Simulation summary

Q: What does HSE06 give for Sc₂SnSb (Cmcm)?
A: The formation enthalpy is -0.90 eV atom⁻¹.

Task: estimate the r²SCAN result for Ca2PaH8 (Immm).
Answer: formation enthalpy -0.56 eV atom⁻¹